DFT results

r2SCAN meta-GGA run on RuPt6Zn [P4/mmm] finished: DOS at the Fermi level = 0.79 per eV per atom
r2SCAN meta-GGA run on ScIrAl2 [Cmcm] finished: DOS at the Fermi level = 0.56 per eV per atom
r2SCAN meta-GGA run on HfPt6Al [P4/mmm] finished: DOS at the Fermi level = 0.49 per eV per atom
r2SCAN meta-GGA run on tetragonal CoCu₂Al₃ [No. 123] finished: DOS at the Fermi level = 0.17 per eV per atom
r2SCAN meta-GGA run on hexagonal CoIn₆Sn₂ [No. 189] finished: DOS at the Fermi level = 0.39 per eV per atom
r2SCAN meta-GGA run on orthorhombic Ca₃Rh₂Ga₉ [No. 71] finished: DOS at the Fermi level = 0.44 per eV per atom
r2SCAN meta-GGA run on Pt4B [Ccce] finished: DOS at the Fermi level = 0.41 per eV per atom
r2SCAN meta-GGA run on orthorhombic LiLa₂ThS₅ [No. 36] finished: DOS at the Fermi level = 0.19 per eV per atom
r2SCAN meta-GGA run on rhombohedral YHf₄S₈ [No. 166] finished: DOS at the Fermi level = 0.28 per eV per atom
r2SCAN meta-GGA run on orthorhombic Sr₃Ir₂In₂ [No. 57] finished: DOS at the Fermi level = 0.39 per eV per atom
r²SCAN+rVV10 run on tetragonal PtSn₅Se₄ [No. 139] finished: DOS at the Fermi level = 0.24 per eV per atom
r2SCAN meta-GGA run on orthorhombic CeReB₄ [No. 55] finished: DOS at the Fermi level = 0.32 per eV per atom
r2SCAN meta-GGA run on orthorhombic ZrCo₆Ga₅ [No. 65] finished: DOS at the Fermi level = 0.29 per eV per atom
r2SCAN meta-GGA run on hexagonal YCuIn [No. 189] finished: DOS at the Fermi level = 0.37 per eV per atom
r2SCAN meta-GGA run on orthorhombic LiIrPt₂ [No. 65] finished: DOS at the Fermi level = 0.50 per eV per atom
r2SCAN meta-GGA run on orthorhombic Y₃TaB₇ [No. 63] finished: DOS at the Fermi level = 0.30 per eV per atom
r2SCAN meta-GGA run on tetragonal LaRu₄P₃ [No. 123] finished: DOS at the Fermi level = 0.59 per eV per atom
r2SCAN meta-GGA run on Zr8Cu3Ag [P4/mmm] finished: DOS at the Fermi level = 0.55 per eV per atom
r2SCAN meta-GGA run on La2Ni3PtSi4 [P-4m2] finished: DOS at the Fermi level = 0.59 per eV per atom
r²SCAN+rVV10 run on SrCaIrGa [R3m] finished: DOS at the Fermi level = 0.64 per eV per atom
r2SCAN meta-GGA run on HfZrAu6 [C2/m] finished: DOS at the Fermi level = 0.48 per eV per atom
r2SCAN meta-GGA run on orthorhombic Zr₆NiC₄ [No. 63] finished: DOS at the Fermi level = 0.29 per eV per atom
r²SCAN+U run on tetragonal MnGaRuO₆ [No. 102] finished: DOS at the Fermi level = 0.079 per eV per atom
r2SCAN meta-GGA run on orthorhombic Nd₃Ni₂Sn₇ [No. 65] finished: DOS at the Fermi level = 0.29 per eV per atom